DFT results

[r2SCAN+rVV10] alpha-cristobalite SiO2 (space group P41212): total energy with respect to the P213 structure = -8.21 meV per atom